Calculated properties

Formula	Space group	Method	Result
AlCu	Pm-3m, cubic	DFT (PBEsol)	unit cell volume (Z = 1) 25.92 Å³
HfZr2S6	R-3, rhombohedral	optB88-vdW	unit cell volume (hexagonal axes, 27 atoms) 611.9 Å³
LuAgP2	P4/nmm, tetragonal	HISS	unit cell volume (8 atoms) 143.6 Å³
AuAlOSe	P4/nmm, tetragonal	r²SCAN+rVV10	unit cell volume 125.0 Å³; number of formula units Z 2
Hf2InAlC	P4/mmm	r2SCAN meta-GGA	unit cell volume (Z = 1) 84.26 Å³; volume per atom 16.85 Å³
Li3Mn4FeNi3CuGe4	P-43m, cubic	r2SCAN meta-GGA	unit cell volume (16 atoms) 200.3 Å³; volume per atom 12.52 Å³
HfGeSn2Se8	P-1	r²SCAN+D3(BJ)	unit cell volume 307.8 Å³; number of atoms in the cell 12; volume per atom 25.65 Å³
ordered Sc0.5In0.5N	P-4m2, tetragonal	HSE06 hybrid DFT	unit cell volume (4 atoms) 59.59 Å³